Crystal	Space group	Functional	Result
tetragonal AlGaAs$_2$(001) [zincblende (100)]/orthorhombic ZnAs(001) junction	-	r²SCAN+rVV10	work of separation 0.728 J/m²; shortest distance across 2.37 Å; interface dipole 0.0341 eV
MgSb3	Pmm2	r²SCAN+rVV10	nearest neighbours (Sb–Sb) 2.83 Å; nearest neighbours (Mg–Sb) 2.98 Å